Calculated properties

When triclinic C13H10Br2FNO (#2) is calculated with r2SCAN+rVV10, the E(VB) − E(VB−1) is 0.02 eV.
We ran DFT (PBEsol) on monoclinic InSiGe2C3N (#6) and found that its reciprocal of the direction-averaged inverse hole effective mass is 0.515 mₑ, its G_Hill is 123.1 GPa, its Hill Young's modulus EH is 300.4 GPa, its polycrystalline Poisson's ratio ν (Hill average) is 0.220 and its Vickers hardness (empirical model) is 18.59 GPa.
When the neutral V(Ga) defect in orthorhombic LiRh3Ga2 (#65) (Ga-rich) is calculated with r2SCAN meta-GGA, the ΔEf is 3.92 eV.
We ran r2SCAN meta-GGA on rhombohedral PrSc(BO3)2 (#148) (remark: 4f levels left out) and found that its convex hull distance ΔE_hull is 21 meV atom⁻¹ and its ρ_calc is 4.32 g/cm^3.
When double perovskite Cs2AgAsCl6 is calculated with HSE06 hybrid DFT, the calculated lowest direct bandgap is 3.23 eV and the calculated Eg^SOC is 2.05 eV.
We ran BLYP on tetragonal SrMnAs (#129) (at 4.5 GPa) and found that its DOS within ~0.2 eV of EF is 0.540 states/eV per atom, its spin polarisation near the Fermi level is -30.61 % and its max. atomic spin moment ms is 2.120 Bohr magnetons.
When a slab model of the (10-10) surface of Y6MnSn2 (about 14 Å thick (on the ordered crystal's own axes), with Pb for the outermost Sn) is calculated with DFT (PBEsol), the nearest-neighbor distance averaged over all atoms is 3.032 angstrom, the thickness t measured between outermost atomic centres is 12.14 angstrom and the nearest-neighbor distance between a substituted site and the rest of the film is 3.076 angstrom.
We ran DFT (PBEsol) on the neutral V(P) defect in B1 ScP (32-atom cell) and found that its DOS within ~0.4 eV of EF is 0.251 states/eV per atom.